[r2SCAN+rVV10] Tl2YBiS4 (#10): VB1–VB2 splitting = 1.04 eV
[r2SCAN+rVV10] NaCa2SbBr8 (#10): VB1–VB2 splitting = 0.45 eV
[r²SCAN] MgGaRhO4 (#91): VB1–VB2 splitting = 0.03 eV
[r2SCAN+rVV10] C21H14BrNO (#2): VB1–VB2 splitting = 0.01 eV
[r2SCAN+rVV10] Sr2CaBr6 (#136): VB1–VB2 splitting = 0.00 eV
[r2SCAN+rVV10] K2Mg2AsP (#99): VB1–VB2 splitting = 0.00 eV
[r2SCAN+rVV10] TeF6 (Pnma): VB1–VB2 splitting = 0.00 eV
[r2SCAN+rVV10] LiAgSnBr4 (Imma): VB1–VB2 splitting = 0.00 eV
[r²SCAN] Ca3Nb4O12F2 (#166): VB1–VB2 splitting = 0.02 eV
[r2SCAN+rVV10] C8H16N2O4 (#14): VB1–VB2 splitting = 0.00 eV
[r2SCAN+rVV10] ZnSnSbAs (Cc): VB1–VB2 splitting = 0.04 eV
[r²SCAN] LaAuO (#166): VB1–VB2 splitting = 1.96 eV
[r²SCAN] BaH2P2O6·2H2O (#20): VB1–VB2 splitting = 0.00 eV
[r2SCAN+rVV10] La2BiAs3 (#44): VB1–VB2 splitting = 0.05 eV
[r2SCAN+rVV10] SrAg2SnSe2S2 (#5): VB1–VB2 splitting = 1.88 eV
[r2SCAN+rVV10] C12H16B2Mg (#14): VB1–VB2 splitting = 0.00 eV